Computed values

Task: estimate the r2SCAN+rVV10 result for NaGeNbO$_{5}$ (P2$_{1}$/c).
Answer: unit-cell volume (32 atoms) 405.4 Å³

Task: estimate the r2SCAN meta-GGA result for Zr$_{5}$B$_{4}$ (P-6m2).
Answer: unit-cell volume 263.9 Å³ and number of atoms in the cell 18

Q: What does DFT (PBEsol) give for CaCu2 (Imma)?
A: The unit-cell volume is 212.7 Å³, the number of formula units Z is 4 and the volume per atom is 17.73 Å³.

Q: What does PET-OMat-S (machine-learned potential) give for CrMnTe$_{2}$ (Pnnm)?
A: The unit-cell volume (Z = 2) is 186.4 Å³.

Task: estimate the HSE06+D3 result for Bi$_{3}$AsTe$_{3}$ (P2$_{1}$/m).
Answer: unit-cell volume (Z = 2) 434.0 Å³

Task: estimate the r2SCAN+U result for Mg$_{2}$Cr(PO$_{4}$)$_{2}$ (P-1).
Answer: unit-cell volume 322.1 Å³ and number of atoms in the cell 26

Q: What does DFT-LDA give for Cs$_{2}$S$_{3}$ (Cmc2$_{1}$)?
A: The unit-cell volume (20 atoms) is 609.6 Å³.

Task: estimate the r2SCAN meta-GGA result for Na$_{3}$TaSSe$_{3}$ (R3m).
Answer: unit-cell volume (hexagonal axes) 1057 Å³ and number of atoms in the cell 24

Task: estimate the r2SCAN+rVV10 result for Nb$_{4}$NiGe (P4/mcc).
Answer: unit-cell volume (Z = 2) 194.4 Å³

Q: What does MACE-MPA-0 (machine-learned potential) give for CuBO2 (I-42d)?
A: The unit-cell volume (Z = 4) is 135.3 Å³.

Q: What does PBE+D3(BJ) give for γ-InSe (R3m)?
A: The unit-cell volume (hexagonal axes, 12 atoms) is 351.8 Å³.

Task: estimate the HSE06 hybrid DFT result for Cu$_{2}$MoO$_{4}$ (I4$_{1}$/amd).
Answer: unit-cell volume 486.9 Å³ and number of atoms in the cell 28

Task: estimate the AM05 result for Y$_{3}$IrNi$_{2}$Al$_{3}$ (P-62m).
Answer: unit-cell volume (Z = 1) 163.3 Å³

Q: What does r2SCAN+rVV10 give for Rb$_{4}$Cu$_{2}$BiAs (Amm2)?
A: The unit-cell volume is 536.6 Å³ and the number of atoms in the cell is 16.

Task: estimate the r2SCAN+rVV10 result for ThCu$_{2}$Ge$_{2}$ (I4/mmm).
Answer: unit-cell volume (10 atoms) 173.5 Å³

Task: estimate the r2SCAN+rVV10 result for BaSrTi$_{2}$O$_{6}$ (Cm).
Answer: unit-cell volume (20 atoms) 246.6 Å³

Task: estimate the HSE06 hybrid DFT result for TaNiB (Cmcm).
Answer: unit-cell volume 131.2 Å³ and number of atoms in the cell 12

Q: What does vdW-DF2 give for rock-salt SrS?
A: The unit-cell volume (Z = 4) is 232.0 Å³ and the volume per atom is 29.00 Å³.

Task: estimate the PBE+D3(BJ) result for hcp Zn (P6$_{3}$/mmc).
Answer: unit-cell volume 28.95 Å³ and number of atoms in the cell 2

Q: What does r2SCAN meta-GGA give for Nd3UO6Cl3 (P63/m)?
A: The unit-cell volume is 425.9 Å³ and the number of atoms in the cell is 26.

Q: What does r2SCAN+rVV10 give for GeSb$_{2}$S$_{7}$ (P2$_{1}$)?
A: The unit-cell volume (80 atoms) is 2094 Å³.

Q: What does DFT (PBEsol) give for Cu6InGe (Pmm2)?
A: The unit-cell volume (Z = 1) is 103.4 Å³ and the volume per atom is 12.92 Å³.

Task: estimate the r2SCAN meta-GGA result for BaSrPdZn (R3m).
Answer: unit-cell volume (hexagonal axes) 428.3 Å³, number of atoms in the cell 12 and volume per atom 35.69 Å³

Task: estimate the r2SCAN meta-GGA result for InS (Pnnm).
Answer: unit-cell volume (Z = 4) 198.8 Å³ and volume per atom 24.85 Å³